Computed values

crystal & space group & method & remark & result \\
\hline
GeSi2 & I41/amd & r²SCAN & doubtful: two programs disagree under PBEsol & lattice contribution to the c-axis thermal conductivity at 300 K 53.61 W/m-K \\
Co2Nb4PdSe12 & C2/m & r2SCAN+rVV10 & - & theoretical density 6.32 g/cc \\
La2N3Ru & Immm & r²SCAN & - & La 5d partial density of states at the Fermi level per eV per La atom 0.009; La 4f partial density of states at the Fermi level per eV per La atom 0.005; Ru 4d partial density of states at the Fermi level per eV per Ru atom 0.067; N 2p partial density of states at the Fermi level per eV per N atom 0.025 \\
LaRh2Zn3 & P6/mmm & LDA & doubtful: it includes the strain energy of another functional's geometry & formation energy per atom -0.49 eV/atom \\